Within r²SCAN, the BaLaCuO3 (130) surface (Cmcm) (outermost layer O, subsurface CuO2) is found to have an outward displacement of the outermost O atoms relative to the slab centre of -0.17 Å. the Ca2MgAl2Si3O12 (001) surface (P-1) (outermost layer O, subsurface O and O) was studied in r²SCAN, where its outward displacement of the outermost O atoms relative to the slab centre equals -0.55 Å.